Crystal & Space group & Method & Formation energy [eV/atom] \\
\hline
Hg$_6$MgSe$_5$Te$_2$ & R3m, No. 160 & DFT-r2SCAN & -0.36 \\
CuNb$_2$Ge & P4/mmm, No. 123 & DFT-HSE06 & -0.21 \\
MgCu$_2$SiTe$_4$ & C2, No. 5 & r2SCAN+rVV10 & -0.30 \\
Zn$_2$Mg$_3$Ba$_4$ & C2/m, No. 12 & DFT-r2SCAN & -0.09 \\
Hf$_4$BN$_3$ & Pm$\bar{3}$m, No. 221 & DFT-r2SCAN & -1.67 \\
ordered Ge$_{0.125}$Si$_{0.875}$ & P$\bar{4}$3m, No. 215 & DFT-HSE06 & 0.01 \\
ordered Ge$_{0.5}$Sn$_{0.5}$S$_{0.25}$Te$_{0.625}$Se$_{0.125}$ & P2/m, No. 10 & DFT-PBEsol & -0.21 \\
Sr2SnS3F2 & Pnma & revPBE+D3 & -2.26 \\